DFT results

1. elpasolite Cs2NaYF6: GW (G0W0@r2SCAN) calculated least direct gap 11.42 eV, quasiparticle weight at valence top 0.80, quasiparticle weight at conduction bottom 0.89, calculated band gap with spin-orbit coupling 11.41 eV, calculated least direct gap with spin-orbit coupling 11.41 eV
2. BaTe3O8 in C2/c: hybrid DFT (HSE06) calculated least direct gap 4.24 eV, calculated band gap with spin-orbit coupling 4.19 eV, density 5.56 g/cm³, energy above competing phases 8 meV/atom